Simulation summary

IrPdZn6 (Pmm2)
functional: r2SCAN meta-GGA
abs. cross section per particle volume (small sphere in water, 400–700 nm): 19 μm²/μm³
abs. cross section per particle volume (small sphere in water, 700–1350 nm): 4.4 μm²/μm³

hexagonal YAlCO (No. 186)
functional: r2SCAN meta-GGA
atomic volume: 13.4 Å³ per atom

Zr3TiO8 (I-42m), electrons
functional: HSE06 with spin–orbit coupling
S at carrier concentration 1e+18 cm⁻³ and T = 300 K: -718 μV/K
S at carrier concentration 1e+19 cm⁻³ and T = 300 K: -520 μV/K
S at carrier concentration 1e+20 cm⁻³ and T = 300 K: -322 μV/K
S at carrier concentration 1e+21 cm⁻³ and T = 300 K: -137 μV/K

orthorhombic potassium metatantalate (KTaO3) (No. 62), at 3 GPa
functional: DFT (PBEsol)
conduction-band effective mass: 0.96 m_e
experiment: KTaO3 (perovskite, Pm-3m) at ambient pressure: electron mass 0.8 m_e (density-of-states, Seebeck coefficient)

CuCoGaO4 (Imma)
functional: r2SCAN+U
absolute value of eQV_zz/h at the cobalt nucleus: 33.6 MHz
highest NQR transition frequency for Co: 7.20 MHz
zz component of the Ga electric-field-gradient tensor in its principal axis system: -1.87 ×10²¹ V/m²
η of the EFG at Ga: 0.09
absolute value of eQV_zz/h at the gallium nucleus: 7.73 MHz
highest NQR transition frequency for Ga: 3.87 MHz

Sc2Hf3TaN6 (C2/m)
functional: r2SCAN meta-GGA
density of states at the Fermi level with spin-orbit coupling: 0.25 per eV per atom
cohesive energy with SOC: 7.10 eV atom⁻¹

cubic Ba2CaBiO6 (No. 225)
functional: r2SCAN meta-GGA
highest NQR transition frequency for O: 0.972 MHz

tetragonal Mn3Fe2 (No. 123)
functional: MEAM (force field)
stiffness matrix element C44: 99.79 GPa
Poisson's ratio (Voigt–Reuss–Hill average): 0.309
longitudinal sound speed in the polycrystalline material: 5.605 km s⁻¹
polycrystalline shear wave velocity: 2.949 km s⁻¹
elastic-constant Debye temperature T_D: 427.6 K

monoclinic Na2TlFeO4 (No. 10)
functional: r2SCAN+U shifted to the HSE06 gap
calculated excess of the optical onset over the energy gap: 0.70 eV
absorption threshold for vertical transitions at α = 10 μm⁻¹: 3.72 eV
direct optical absorption coefficient α at λ = 589 nm: 0.00 per μm
ideal solar cell efficiency for a 0.5 μm thick absorber with direct absorption only: 2.3 %

orthorhombic CrIr5 (No. 65)
functional: r2SCAN meta-GGA
stiffness matrix element C11: 554 GPa
stiffness matrix element C12: 211 GPa
stiffness matrix element C13: 224 GPa
stiffness matrix element C22: 543 GPa
stiffness matrix element C23: 208 GPa
stiffness matrix element C33: 558 GPa

orthorhombic barium diazide (Ba(N3)2) (No. 70)
functional: HSE06 hybrid DFT
net magnetic moment μ: 0.00 μB/atom

tetragonal MnCoPd6 (No. 123)
functional: r2SCAN meta-GGA
unit-cell edge length a: 3.856 angstrom
lattice constant c: 7.811 angstrom

chalcopyrite copper thiogallate
functional: HSE06 hybrid DFT
E_f: -0.74 eV atom⁻¹

monoclinic Ag8In8Te15Cl (No. 5)
functional: HSEsol
atomic volume: 33.1 Å³ per atom

monoclinic C2H4K2N2O5 (No. 14), vacant hydrogen site, site 4e at 0.41 0.15 1.01
functional: r2SCAN+rVV10 with HSE06 band edges
zero-phonon line for hole capture in charge state -1: 2.35 eV
Franck-Condon shift d_FC for capture of a hole by a center of charge -1: 0.93 eV
average phonon energy for hole capture in charge state -1: 136 meV
classical activation barrier to radiationless hole capture at a centre of charge -1: 0.55 eV
E_em (radiative h⁺ capture, initial charge -1): 1.42 eV
spectral width of the emission at T = 300 K (h⁺ capture, initial q = -1): 0.84 eV

Fm-3m PaN(111) on a P-31m InSiTe3(0001) substrate
functional: r2SCAN+rVV10
shortest film–substrate distance: 2.82 angstrom
interface dipole (ID): -1.28 eV